{"compound": "Pd(SeO3)2(001) surface", "space_group": "P21/c, monoclinic", "system": "O-terminated, with Se beneath", "method": "r2SCAN", "vertical relaxation of surface oxygen (negative towards the centre of the slab) [Å]": -0.14}
{"compound": "PbTiO3", "space_group": "P21/m", "system": "(001) surface, ending in O over O and Pb", "method": "r2SCAN", "vertical relaxation of surface oxygen (negative towards the centre of the slab) [Å]": 0.17}
{"compound": "Y2VO4(PO4)", "space_group": "I-4m2, tetragonal", "system": "(100) surface plane, O-terminated, with O and Y2VO4P beneath", "method": "r2SCAN", "vertical relaxation of surface oxygen (negative towards the centre of the slab) [Å]": 0.00}
{"compound": "In2GeSe4(110) surface", "space_group": "C2/m, monoclinic", "system": "Se-terminated, with In beneath", "method": "r²SCAN+rVV10", "vertical relaxation of surface selenium (negative towards the centre of the slab) [Å]": 0.03}
{"compound": "Ca2Pd2Ge(010) surface", "space_group": "Fdd2, orthorhombic", "system": "terminated by half a plane of Ge, with Ca beneath", "method": "r2SCAN", "vertical relaxation of surface germanium (negative towards the centre of the slab) [Å]": -0.20}
{"compound": "C12H10MgO5S(11-1) surface", "space_group": "C2/c, monoclinic", "system": "terminated by H (out of CH3), with H, half a plane of H, C, O, CO, CH2 (out of CH3) and MgH3 beneath", "method": "r²SCAN+rVV10", "vertical relaxation of surface hydrogen (negative towards the centre of the slab) [Å]": 0.05}
{"compound": "CaMoSiO5(100) surface", "space_group": "C2/c, monoclinic", "system": "O-terminated, with O and CaMoSiO beneath", "method": "r²SCAN+U", "vertical relaxation of surface oxygen (negative towards the centre of the slab) [Å]": -0.16}
{"compound": "B2 CaPd(100) surface", "system": "terminated by half a plane of Pd, with Ca beneath", "method": "r2SCAN", "vertical relaxation of surface palladium (negative towards the centre of the slab) [Å]": -0.43}